Computed values

DFT (PBEsol) predicts that BaAgIn<sub>6</sub> (P4/mmm, no. 123) has a volume of the conventional unit cell (Z = 1) of 215.4 Å³. PET-MAD-S 1.6+D3(BJ) (machine-learned potential) predicts that KrF<sub>3</sub> (P2<sub>1</sub>/c, no. 14) has a volume of the conventional unit cell of 273.7 Å³, a number of atoms in the cell of 16 and a volume per atom of 17.11 Å³. hybrid DFT (HSE06) gives C15 NpOs<sub>2</sub> a volume of the conventional unit cell (24 atoms) of 430.1 Å³. DFT (r2SCAN) gives Ta<sub>3</sub>AgAu<sub>2</sub>Zn<sub>6</sub> (Cmmm, no. 65) a volume of the conventional unit cell of 376.0 Å³ and a number of formula units Z of 2. SevenNet-l3i5 (machine-learned potential) gives Pb<sub>6</sub>SSe<sub>2</sub>Te<sub>3</sub> (C2, no. 5) a volume of the conventional unit cell of 771.8 Å³ and a number of atoms in the cell of 24. DFT (r2SCAN) predicts that Fe<sub>3</sub>Ir<sub>5</sub> (Cmmm, no. 65) has a volume of the conventional unit cell of 217.1 Å³ and a number of formula units Z of 2. MACE-MPA-0+D3(BJ) (machine-learned potential) predicts that 2H-WSSe (P63mc) has a volume of the conventional unit cell of 116.8 Å³, a number of formula units Z of 2 and a volume per atom of 19.46 Å³. DFT (r2SCAN) gives Hg5S2SeTe2 (R3m) a volume of the conventional unit cell (hexagonal axes, 30 atoms) of 911.6 Å³. BLYP predicts that D022 VAl3 (I4/mmm) has a volume of the conventional unit cell of 121.4 Å³ and a number of atoms in the cell of 8. PET-MAD-S 1.6 (machine-learned potential) predicts that LaIr<sub>3</sub>Pb<sub>2</sub> (P6/mmm, no. 191) has a volume of the conventional unit cell of 126.6 Å³ and a number of atoms in the cell of 6. DFT (r2SCAN) predicts that TiP-type zirconium monoarsenide (P6<sub>3</sub>/mmc, no. 194) has a volume of the conventional unit cell of 163.9 Å³ and a number of formula units Z of 4. rev-vdW-DF2 predicts that ordered W<sub>0.25</sub>Mo<sub>0.75</sub>S<sub>2</sub> (Pm, no. 6) has a volume of the conventional unit cell of 217.9 Å³ and a number of atoms in the cell of 12. PET-OMat-S (machine-learned potential) gives LuMo5 (P4/mmm) a volume of the conventional unit cell of 102.9 Å³, a number of formula units Z of 1 and a volume per atom of 17.15 Å³. r²SCAN+D4 predicts that phosphorus pentabromide (P-43m, no. 215) has a volume of the conventional unit cell of 219.7 Å³ and a number of atoms in the cell of 6. DFT (PBEsol) predicts that SrAs<sub>2</sub> (P2<sub>1</sub>/m, no. 11) has a volume of the conventional unit cell (Z = 2) of 148.3 Å³. hybrid DFT (HSE06) gives Hf3Sn (P63/mmc) a volume of the conventional unit cell of 173.0 Å³ and a number of atoms in the cell of 8. DFT (PBEsol) predicts that Pb2SnZr3O9 (P-3m1) has a volume of the conventional unit cell of 214.2 Å³ and a number of formula units Z of 1. PET-MAD-S 1.6 (machine-learned potential) gives yttrium hexaboride (Pm-3m, no. 221) a volume of the conventional unit cell of 67.35 Å³ and a number of atoms in the cell of 7. hybrid DFT (HSE06) gives Ni3CoO4 (Cmmm) a volume of the conventional unit cell of 147.5 Å³ and a number of atoms in the cell of 16. DFT (r2SCAN) gives Sc<sub>2</sub>Mn<sub>3</sub>Zn<sub>2</sub>Cd<sub>2</sub> (Fmm2, no. 42) a volume of the conventional unit cell (36 atoms) of 563.2 Å³ and a volume per atom of 15.64 Å³. PET-OMAD-S (machine-learned potential) predicts that MgLu<sub>3</sub>Rh<sub>3</sub>Cu<sub>2</sub> (Amm2, no. 38) has a volume of the conventional unit cell (Z = 2) of 315.1 Å³. DFT (PBEsol) gives BaSrSn2S6 (P-6m2) a volume of the conventional unit cell (10 atoms) of 247.7 Å³. DFT (PBEsol) gives ordered Zr<sub>0.5</sub>Ti<sub>0.5</sub>Si<sub>0.5</sub>Ge<sub>0.5</sub> (P2<sub>1</sub>/m, no. 11) a volume of the conventional unit cell of 131.4 Å³ and a number of atoms in the cell of 8. DFT (r2SCAN) predicts that KPSSe2 (Immm) has a volume of the conventional unit cell (20 atoms) of 583.8 Å³.